DFT results

Compound	Symmetry	Functional	Result
Na6Pb3P4S16	R3m	r²SCAN	most intense Raman peak 104 1/cm; percentage share of the strongest Raman line in the spectrum's area 15; absolute Raman scattering efficiency of the strongest line 810 ×10⁻⁹ per cm per sr; Raman efficiency summed over all modes 5400 ×10⁻⁹ per cm per sr; average electronic contribution to the dielectric constant 5.10
La3Al5O12	Ia-3d	r²SCAN	most intense Raman peak 380 1/cm; percentage share of the strongest Raman line in the spectrum's area 16; absolute Raman scattering efficiency of the strongest line 15 ×10⁻⁹ per cm per sr; Raman efficiency summed over all modes 99 ×10⁻⁹ per cm per sr; average electronic contribution to the dielectric constant 3.56
CsPO2N2H4	P43212	r²SCAN	most intense Raman peak 3357 1/cm; percentage share of the strongest Raman line in the spectrum's area 31; absolute Raman scattering efficiency of the strongest line 100 ×10⁻⁹ per cm per sr; Raman efficiency summed over all modes 330 ×10⁻⁹ per cm per sr; average electronic contribution to the dielectric constant 2.57
Cu2MoS4	P-42m	r2SCAN+rVV10 and r2SCAN	most intense Raman peak 443 1/cm; percentage share of the strongest Raman line in the spectrum's area 48; absolute Raman scattering efficiency of the strongest line 3100 ×10⁻⁹ per cm per sr; Raman efficiency summed over all modes 6600 ×10⁻⁹ per cm per sr; average electronic contribution to the dielectric constant 6.38
LaY3V4O16	C222	r²SCAN	most intense Raman peak 379 1/cm; percentage share of the strongest Raman line in the spectrum's area 24; absolute Raman scattering efficiency of the strongest line 250 ×10⁻⁹ per cm per sr; Raman efficiency summed over all modes 1100 ×10⁻⁹ per cm per sr; average electronic contribution to the dielectric constant 3.96
CsSbClF3	I-42m	r²SCAN	most intense Raman peak 552 1/cm; percentage share of the strongest Raman line in the spectrum's area 24; absolute Raman scattering efficiency of the strongest line 100 ×10⁻⁹ per cm per sr; Raman efficiency summed over all modes 420 ×10⁻⁹ per cm per sr; average electronic contribution to the dielectric constant 2.74
Y3ScO6	Cmc21	r²SCAN	most intense Raman peak 629 1/cm; percentage share of the strongest Raman line in the spectrum's area 11; absolute Raman scattering efficiency of the strongest line 37 ×10⁻⁹ per cm per sr; Raman efficiency summed over all modes 340 ×10⁻⁹ per cm per sr; average electronic contribution to the dielectric constant 4.04
Se2S	P1	r2SCAN+rVV10 and r2SCAN	most intense Raman peak 255 1/cm; percentage share of the strongest Raman line in the spectrum's area 25; absolute Raman scattering efficiency of the strongest line 4800 ×10⁻⁹ per cm per sr; Raman efficiency summed over all modes 19000 ×10⁻⁹ per cm per sr; average electronic contribution to the dielectric constant 5.99
sulvanite-type Cu3NbSe4	-	r²SCAN	most intense Raman peak 242 1/cm; percentage share of the strongest Raman line in the spectrum's area 56; absolute Raman scattering efficiency of the strongest line 3300 ×10⁻⁹ per cm per sr; Raman efficiency summed over all modes 5900 ×10⁻⁹ per cm per sr; average electronic contribution to the dielectric constant 6.94
Rb2SnO2	P212121	r²SCAN	most intense Raman peak 566 1/cm; percentage share of the strongest Raman line in the spectrum's area 24; absolute Raman scattering efficiency of the strongest line 72 ×10⁻⁹ per cm per sr; Raman efficiency summed over all modes 300 ×10⁻⁹ per cm per sr; average electronic contribution to the dielectric constant 3.54
La2SiO5	C2/c	r²SCAN	most intense Raman peak 329 1/cm; percentage share of the strongest Raman line in the spectrum's area 9; absolute Raman scattering efficiency of the strongest line 35 ×10⁻⁹ per cm per sr; Raman efficiency summed over all modes 380 ×10⁻⁹ per cm per sr; average electronic contribution to the dielectric constant 3.48
CaSbF5	Cc	r²SCAN	most intense Raman peak 427 1/cm; percentage share of the strongest Raman line in the spectrum's area 11; absolute Raman scattering efficiency of the strongest line 11 ×10⁻⁹ per cm per sr; Raman efficiency summed over all modes 97 ×10⁻⁹ per cm per sr; average electronic contribution to the dielectric constant 2.34
Zn3Ti2O7	Cmc21	r²SCAN	most intense Raman peak 206 1/cm; percentage share of the strongest Raman line in the spectrum's area 14; absolute Raman scattering efficiency of the strongest line 980 ×10⁻⁹ per cm per sr; Raman efficiency summed over all modes 7200 ×10⁻⁹ per cm per sr; average electronic contribution to the dielectric constant 5.74
ZnInGaSe4	I-4	r2SCAN+rVV10 and r2SCAN	most intense Raman peak 142 1/cm; percentage share of the strongest Raman line in the spectrum's area 56; absolute Raman scattering efficiency of the strongest line 4100 ×10⁻⁹ per cm per sr; Raman efficiency summed over all modes 7400 ×10⁻⁹ per cm per sr; average electronic contribution to the dielectric constant 6.92
CuGaCl4	P-42c	r²SCAN	most intense Raman peak 332 1/cm; percentage share of the strongest Raman line in the spectrum's area 36; absolute Raman scattering efficiency of the strongest line 560 ×10⁻⁹ per cm per sr; Raman efficiency summed over all modes 1600 ×10⁻⁹ per cm per sr; average electronic contribution to the dielectric constant 3.17
InGeSbO6	P42nm	r²SCAN	most intense Raman peak 628 1/cm; percentage share of the strongest Raman line in the spectrum's area 27; absolute Raman scattering efficiency of the strongest line 62 ×10⁻⁹ per cm per sr; Raman efficiency summed over all modes 230 ×10⁻⁹ per cm per sr; average electronic contribution to the dielectric constant 4.19
aluminate sodalite Sr4Al6O12S	-	r²SCAN	most intense Raman peak 109 1/cm; percentage share of the strongest Raman line in the spectrum's area 22; absolute Raman scattering efficiency of the strongest line 17 ×10⁻⁹ per cm per sr; Raman efficiency summed over all modes 77 ×10⁻⁹ per cm per sr; average electronic contribution to the dielectric constant 2.68
Ag2CdGeS4	Pna21	r²SCAN	most intense Raman peak 357 1/cm; percentage share of the strongest Raman line in the spectrum's area 35; absolute Raman scattering efficiency of the strongest line 2800 ×10⁻⁹ per cm per sr; Raman efficiency summed over all modes 7800 ×10⁻⁹ per cm per sr; average electronic contribution to the dielectric constant 6.26
MgBeS2	Cm	r²SCAN	most intense Raman peak 299 1/cm; percentage share of the strongest Raman line in the spectrum's area 28; absolute Raman scattering efficiency of the strongest line 39 ×10⁻⁹ per cm per sr; Raman efficiency summed over all modes 140 ×10⁻⁹ per cm per sr; average electronic contribution to the dielectric constant 4.35
SrSn3Se4	Pm	r2SCAN+rVV10 and r2SCAN	most intense Raman peak 117 1/cm; percentage share of the strongest Raman line in the spectrum's area 22; absolute Raman scattering efficiency of the strongest line 41000 ×10⁻⁹ per cm per sr; Raman efficiency summed over all modes 190000 ×10⁻⁹ per cm per sr; average electronic contribution to the dielectric constant 13.34
Cs2KAl3F12	R-3m	r²SCAN	most intense Raman peak 529 1/cm; percentage share of the strongest Raman line in the spectrum's area 59; absolute Raman scattering efficiency of the strongest line 8.3 ×10⁻⁹ per cm per sr; Raman efficiency summed over all modes 14 ×10⁻⁹ per cm per sr; average electronic contribution to the dielectric constant 2.04
La2Si2O7	P1	r²SCAN	most intense Raman peak 352 1/cm; percentage share of the strongest Raman line in the spectrum's area 8; absolute Raman scattering efficiency of the strongest line 16 ×10⁻⁹ per cm per sr; Raman efficiency summed over all modes 220 ×10⁻⁹ per cm per sr; average electronic contribution to the dielectric constant 3.42
Ba4Hf3TiO12	Amm2	r²SCAN	most intense Raman peak 555 1/cm; percentage share of the strongest Raman line in the spectrum's area 40; absolute Raman scattering efficiency of the strongest line 250 ×10⁻⁹ per cm per sr; Raman efficiency summed over all modes 610 ×10⁻⁹ per cm per sr; average electronic contribution to the dielectric constant 4.48
BaSi6N8	Imm2	r²SCAN	most intense Raman peak 945 1/cm; percentage share of the strongest Raman line in the spectrum's area 15; absolute Raman scattering efficiency of the strongest line 23 ×10⁻⁹ per cm per sr; Raman efficiency summed over all modes 160 ×10⁻⁹ per cm per sr; average electronic contribution to the dielectric constant 4.43
Hg2GeSe4	I-4	r2SCAN+rVV10 and r2SCAN	most intense Raman peak 136 1/cm; percentage share of the strongest Raman line in the spectrum's area 37; absolute Raman scattering efficiency of the strongest line 13000 ×10⁻⁹ per cm per sr; Raman efficiency summed over all modes 36000 ×10⁻⁹ per cm per sr; average electronic contribution to the dielectric constant 9.42
LaRh3B2	P6/mmm	r²SCAN	most intense Raman peak 483 1/cm
CuBC4N4	P-43m	r²SCAN	most intense Raman peak 2286 1/cm; percentage share of the strongest Raman line in the spectrum's area 36; absolute Raman scattering efficiency of the strongest line 1400 ×10⁻⁹ per cm per sr; Raman efficiency summed over all modes 3800 ×10⁻⁹ per cm per sr; average electronic contribution to the dielectric constant 3.12
Ca3AlAs3	Pnma	r²SCAN	most intense Raman peak 352 1/cm; percentage share of the strongest Raman line in the spectrum's area 23; absolute Raman scattering efficiency of the strongest line 940 ×10⁻⁹ per cm per sr; Raman efficiency summed over all modes 4100 ×10⁻⁹ per cm per sr; average electronic contribution to the dielectric constant 8.44
Na3La2(BO3)3	Amm2	r²SCAN	most intense Raman peak 95 1/cm; percentage share of the strongest Raman line in the spectrum's area 16; absolute Raman scattering efficiency of the strongest line 21 ×10⁻⁹ per cm per sr; Raman efficiency summed over all modes 130 ×10⁻⁹ per cm per sr; average electronic contribution to the dielectric constant 3.01
Ba7Pt(BO3)6	R-3	r²SCAN	most intense Raman peak 1208 1/cm; percentage share of the strongest Raman line in the spectrum's area 15; absolute Raman scattering efficiency of the strongest line 220 ×10⁻⁹ per cm per sr; Raman efficiency summed over all modes 1400 ×10⁻⁹ per cm per sr; average electronic contribution to the dielectric constant 3.42
BaAlBO4	Cm	r²SCAN	most intense Raman peak 58 1/cm; percentage share of the strongest Raman line in the spectrum's area 21; absolute Raman scattering efficiency of the strongest line 17 ×10⁻⁹ per cm per sr; Raman efficiency summed over all modes 83 ×10⁻⁹ per cm per sr; average electronic contribution to the dielectric constant 2.85
Heusler Rh2MnGe	-	r²SCAN	most intense Raman peak 185 1/cm